We ran mBEEF on SnPbTi2O6 [I4mm] (remark: doubtful: it relaxed to a cell whose proportions differ from the given one's by over 8%) and found that its cell volume (Z = 2) is 280.9 Å³ and its volume per atom is 14.05 Å³.
We ran PET-MAD-S 1.6 (machine-learned potential) on Ti6InGa [P-6m2] and found that its volume of the conventional unit cell is 137.3 Å³ and its number of formula units Z is 1.
We ran PBEsol on SrTi2GeO6 [P4/mmm] and found that its conventional cell volume (Z = 1) is 115.5 Å³.
We ran PET-MAD-S 1.6 (machine-learned potential) on MgCdZnS3 [Imm2] and found that its conventional cell volume is 269.1 Å³, its number of formula units Z is 2 and its volume per atom is 22.42 Å³.
When SiSe2 [P3221] is calculated with r2SCAN+D4, the cell volume V (Z = 3) is 226.1 Å³.
When CoNiFeCu [Pmm2] is calculated with CHGNet 0.3.0 (machine-learned potential), the conventional cell volume (Z = 2) is 90.06 Å³ and the volume per atom is 11.26 Å³.
When Cu3AsP [P-3m1] is calculated with r2SCAN+rVV10, the cell volume V is 302.2 Å³ and the number of atoms in the cell is 20.
We ran EAM (force field) on AgTi [P-6m2] and found that its unit cell volume (6 atoms) is 105.7 Å³ and its volume per atom is 17.62 Å³.
We ran PBEsol on PbB4O7 [Pmn21] and found that its cell volume (24 atoms) is 205.0 Å³ and its volume per atom is 8.540 Å³.
We ran r2SCAN on HfSc3Ta4Ga4 [I4mm] and found that its conventional cell volume is 460.1 Å³ and its number of formula units Z is 2.
We ran r2SCAN+rVV10 on Ga3PAsSb [P3m1] and found that its unit cell volume is 141.7 Å³, its number of formula units Z is 1 and its volume per atom is 23.61 Å³.
When Ag2ZnSiSeTe3 [Cm] is calculated with r2SCAN, the volume of the conventional unit cell is 454.4 Å³, the number of atoms in the cell is 16 and the volume per atom is 28.40 Å³.
When Ca3CrO6 [R3] is calculated with MACE-MPA-0 (machine-learned potential), the unit cell volume (hexagonal axes) is 391.8 Å³, the number of atoms in the cell is 30 and the volume per atom is 13.06 Å³.
We ran PET-OMAD-S (machine-learned potential) on ZrAuAl [P-6m2] and found that its conventional cell volume (Z = 2) is 109.3 Å³.
We ran r2SCAN+U on K2CuCl4 [P42/mnm] and found that its unit cell volume (14 atoms) is 412.7 Å³.
We ran EAM (force field) on PdCu3 [P63/mmc] and found that its unit cell volume (Z = 2) is 102.0 Å³.